Computed values

Ba2AlTaO6 (Fm-3m); PBE; calculated density: 7.42 g/cc; energy above the convex hull of competing phases: 22 meV atom⁻¹; cohesive energy: 6.40 eV atom⁻¹